- Ag2MgF8 (space group P2_1/c, monoclinic): r2SCAN meta-GGA total moment μ_tot 0.00 μB per formula unit
- YMg2Co9 (space group R-3m, rhombohedral): r2SCAN meta-GGA total moment μ_tot 14.22 μB per formula unit